First-principles data

In experiments on ZnAl2S4 (wurtzite, P63mc), the density is 2.65 g/cm³ (experimental density). When zinc aluminum sulfide in No. 156 is calculated with r²SCAN, the density is 2.98 g/cm³, the energy above competing phases is 119 meV/atom and the cohesive energy is 4.01 eV/atom.

Experimentally, FeMoO4 (β (MnMoO4 type, monoclinic), C2/m) has a density of 4.368 g/cm³ (X-ray density). When FeMoO4 in I-4m2 is calculated with r2SCAN+U, the density is 2.26 g/cm³ and the energy above competing phases is 88 meV/atom.

We ran PBEsol on MgC2 in I4/mmm and found that its lowest optical phonon at the zone centre (negative if imaginary) is 169.5 cm⁻¹, its mean lattice thermal conductivity at 300 K is 15.84 W/(m K), its lattice thermal conductivity across the c axis at 300 K is 4.896 W/(m K), its lattice thermal conductivity along the c axis at 300 K is 37.72 W/(m K) and its mean lattice thermal conductivity at 300 K with a single isotope of each element is 16.12 W/(m K).

We ran r2SCAN+U+V (U and V by linear response) on K3Cr4F12 in R-3 (element: Cr) and found that its largest moment of an atom by r2SCAN+U+V is 3.17 μB.